PBE gives MoN2Nb (Pmm2, no. 25) a conventional cell volume (4 atoms) of 42.20 Å³.
PBE gives LiPd7 (Fm-3m, no. 225) a conventional cell volume of 479.4 Å³ and a number of atoms in the cell of 32.
r²SCAN gives Hf4NS5 (C2/m, no. 12) a conventional cell volume (Z = 2) of 369.4 Å³ and a volume per atom of 18.47 Å³.
r2SCAN+rVV10 gives TlVO2F2 (Cmcm) a conventional cell volume (Z = 4) of 397.7 Å³.
r2SCAN+D3(BJ) predicts that Rh2PdGa (I4/mmm) has a cell volume (8 atoms) of 110.8 Å³ and a volume per atom of 13.85 Å³.
r²SCAN gives AlHfBO5 (P4/nmm) a conventional cell volume (Z = 2) of 188.5 Å³.
r2SCAN+rVV10 gives AgI3Pb (P-31m, no. 162) a unit cell volume (Z = 2) of 385.3 Å³ and a volume per atom of 38.53 Å³.
PBE predicts that Ge2NiPd (Pmn2_1, no. 31) has a unit-cell volume (8 atoms) of 123.5 Å³.